Simulation summary

monolayer ZrSe2 on Bi(0001) by r2SCAN+rVV10 with HSE06 band edges (remark: this method failed a lab check: a barrier's change between two contacts, against spectra) → electron barrier 0.201 eV, hole barrier 0.842 eV
ZnNiMnO4 (Imma) by r2SCAN+U → bulk modulus 183 GPa
MgTiAu4 (Cmmm) by hybrid DFT (HSE06) → bulk modulus 141 GPa
As2BaCrNi (I-4m2), at 4 GPa by DFT (PBEsol) → volume 18.9 Å³/atom
CdGa2O6Si (P-3m1) by SevenNet-l3i5+D3(BJ) (machine-learned potential) → volume 11.7 Å³/atom
(01-12)-oriented Mo3N2 surface (R-3m) by DFT (r2SCAN) → surface energy 2.78 J/m2
NaLi3F4 (Pm-3m) by hybrid DFT (HSE06) → calculated least direct gap 10.29 eV
Ni2PtSn (P4/mmm) by DFT (r2SCAN) → colour CIELAB (L*) 85, colour CIELAB (a*) -2, colour CIELAB (b*) 11, colour CIELAB (C*) 12
FeGaIrRu (F-43m) by DFT (r2SCAN) → plasma frequency 4.92 eV, rms Fermi velocity 5.98 ×10⁵ m/s, resistivity times mean free path 12.9 ×10⁻¹⁶ Ω m², spin polarisation of current 70 %
In3NaSb2Te2 (P-4m2) by DFT (r2SCAN) → lowest optical phonon at the zone centre (negative if imaginary) 28.18 cm⁻¹
GaPu3 (Pm-3m) by DFT (r2SCAN) → reflectance (450 nm) 59 %, reflectance (550 nm) 60 %, reflectance (633 nm) 63 %, reflectance (650 nm) 63 %
CaGeMn3 (Pmma) by DFT (r2SCAN) → magnetic moment 0.00 μB/atom
(1 1 1)-oriented O6Pb2SbY surface (C2/c) by DFT (r2SCAN) → surface energy 0.80 J/m2
Li2BaBe4O6 (P4/ncc) by DFT (r2SCAN) → vibrational free energy (50 K) 92 meV/atom, vibrational free energy (100 K) 91 meV/atom, vibrational free energy (200 K) 86 meV/atom, vibrational free energy (298 K) 75 meV/atom, vibrational free energy (600 K) 12 meV/atom, vibrational free energy (1000 K) -123 meV/atom
Cu2Na2NpTe4 (P-1) by r2SCAN+rVV10 → largest spin moment within a sphere 3.37 μB
CuHfSi4Zr (Cmcm) by DFT (r2SCAN) → plasma frequency 3.42 eV, rms Fermi velocity 5.36 ×10⁵ m/s, resistivity times mean free path 24.3 ×10⁻¹⁶ Ω m², lowest plasma frequency 2.02 eV, highest plasma frequency 4.12 eV, resistivity times mean free path along best axis 17.1 ×10⁻¹⁶ Ω m²
TaP2 (C2/m) by DFT (r2SCAN) → resistivity times mean free path along worst axis 237 ×10⁻¹⁶ Ω m²
B4EuO7 (Pmn21) by r2SCAN shifted to the HSE06 gap → refractive index at long wavelengths 1.73, electronic permittivity 3.01, refractive index at 589 nm 1.75, birefringence at long wavelengths 0.004, birefringence at 589 nm 0.004, Abbe number 70
K2NiF4-type Ca2O4Si (I4/mmm), +1.6% uniaxial strain along [110] by r2SCAN+D4 → energy relative to the unstrained cell 2.525 meV/atom, uniaxial stress, positive in tension 4.740 GPa
Ca2CoNbO6 (P21/m) by hybrid DFT (HSE06) → calculated band gap 3.05 eV
Pd8Al2Sb (C2/m) by DFT (r2SCAN) → electrons per atom (filled shells, Sb 5p) 3.2, band centre from the Fermi level (filled shells, Sb 5p) -4.48 eV
Ba3GaSn3 (C2/m) by DFT (r2SCAN) → nearest neighbours (Ga–Sn) 2.80 Å, nearest neighbours (Sn–Sn) 2.97 Å, nearest neighbours (Ba–Sn) 3.35 Å, nearest neighbours (Ba–Ga) 3.60 Å
BrF4NO2 (Pnma) by r2SCAN+rVV10 → field gradient Vzz (N) -13.7 ×10²¹ V/m², field gradient's asymmetry (N) 0.01, quadrupole coupling size (N) 6.75 MHz, highest NQR line (N) 5.08 MHz, field gradient Vzz (Br) -48.2 ×10²¹ V/m², field gradient's asymmetry (Br) 0.02
AcBr6KNa2 (R3) by r2SCAN+rVV10 → calculated band gap 5.09 eV
AgCuAl2O4 (P-6m2), Cu vacancy by r2SCAN with HSE06 band edges → transition level above valence band (0/-1) 0.09 eV, transition level below conduction band (0/-1) 2.25 eV
B2CrF8 (C2/c) by r2SCAN+U → vibrational free energy (50 K) 83 meV/atom, vibrational free energy (100 K) 80 meV/atom, vibrational free energy (200 K) 69 meV/atom, vibrational free energy (298 K) 51 meV/atom, vibrational free energy (600 K) -36 meV/atom, vibrational free energy (1000 K) -205 meV/atom
Ca2O6RhV (P21/c) by DFT (r2SCAN) → calculated least direct gap 0.64 eV
AlCTa2 MAX phase, +2.4% biaxial strain in the (10-10) plane, other dimensions held by DFT (PBEsol) → lowest optical phonon at the zone centre (negative if imaginary) 57.59 cm⁻¹
Ti8Mo2Os (C2/m) by DFT (r2SCAN) → states at the Fermi level per eV per atom of its element (Ti 3d) 0.99, states at the Fermi level per eV per atom of its element (Mo 4d) 0.52, states at the Fermi level per eV per atom of its element (Os 5d) 0.18
AlBNP (Pmc21), -1.5% biaxial strain in the (100) plane by DFT (r2SCAN) → calculated smallest direct gap 1.244 eV
(1 0 0)-oriented rock-salt CaS surface (Fm-3m), top layer CaS, then CaS by DFT (r2SCAN) → tensile surface stress averaged over directions 1.1 N/m
AsSc2 (P4/nmm) by DFT (r2SCAN) (remark: the magnetic order is undecided) → largest atomic moment 0.27 μB, magnetisation 0.06 T, size of the spin polarisation at Fermi level 13 %, lead of parallel spins over the best other order 1 meV per magnetic atom